DFT results

hybrid DFT (HSE06) run on Sn3GeO8 [Immm, No. 71] finished: unit cell volume = 272.4 Å³, number of formula units Z = 2